Cu₂GeHgS₂Se₂ [C2]; r2SCAN meta-GGA; E_hull 19 meV atom⁻¹; cohesive energy (E_coh) 3.22 eV atom⁻¹; mass per unit volume 6.01 g/cc; spin-orbit-corrected formation energy per atom -0.339 eV atom⁻¹
orthorhombic Nd₂NiO₄ [Cmce]; r2SCAN+U (remark: 4f levels left out); E_hull 28 meV atom⁻¹; mass per unit volume 7.44 g/cc; μ_net without 4f moments 0.00 μB per formula unit
K2H2P2O6·2H2O [P21/c]; r2SCAN meta-GGA; E_hull 57 meV atom⁻¹; cohesive energy (E_coh) 4.20 eV atom⁻¹; mass per unit volume 2.16 g/cc
rubidium lithium niobium chloride Rb₂LiNbCl₆ [C2/m]; r2SCAN+rVV10; E_hull 21 meV atom⁻¹; cohesive energy (E_coh) 3.80 eV atom⁻¹; mass per unit volume 3.16 g/cc
HLi₂PSe₄ [Pmn2₁]; r2SCAN meta-GGA; E_hull 65 meV atom⁻¹; cohesive energy (E_coh) 2.96 eV atom⁻¹; mass per unit volume 3.17 g/cc
potassium lithium palladium fluoride K₂LiPdF₆ [I4/mmm]; r2SCAN meta-GGA; E_hull 4 meV atom⁻¹; cohesive energy (E_coh) 3.78 eV atom⁻¹; mass per unit volume 3.82 g/cc [measured: K2LiPdF6 (cubic, Fm-3m): density 3.745 g/cm³ (calculated from X-ray cell)]
Tl2MgHgI6 [R3]; r2SCAN+rVV10; E_hull 86 meV atom⁻¹; cohesive energy (E_coh) 2.28 eV atom⁻¹; mass per unit volume 5.91 g/cc; spin-orbit-corrected formation energy per atom -0.643 eV atom⁻¹
barium bismuth oxide Ba₆Bi₄O [P4/mnc]; r2SCAN+rVV10; E_hull 102 meV atom⁻¹; cohesive energy (E_coh) 3.80 eV atom⁻¹; mass per unit volume 6.50 g/cc; spin-orbit-corrected formation energy per atom -1.401 eV atom⁻¹
calcium lutetium oxide CaLu₂O₄ [Pnma]; r2SCAN meta-GGA; E_hull 32 meV atom⁻¹; cohesive energy (E_coh) 6.80 eV atom⁻¹; mass per unit volume 8.20 g/cc [measured: density 8.09 g/cm³ (CaFe2O4 type, single crystal, X-ray diffraction)]
BaMgVF7 [P21/c]; r2SCAN+U; E_hull 8 meV atom⁻¹; mass per unit volume 4.39 g/cc
C16H18O2S [P21]; r2SCAN+rVV10; E_hull 170 meV atom⁻¹; cohesive energy (E_coh) 4.83 eV atom⁻¹; mass per unit volume 1.35 g/cc
PbZn2F6 [P-31m]; r2SCAN meta-GGA; E_hull 10 meV atom⁻¹; cohesive energy (E_coh) 3.80 eV atom⁻¹; mass per unit volume 5.79 g/cc; spin-orbit-corrected formation energy per atom -2.530 eV atom⁻¹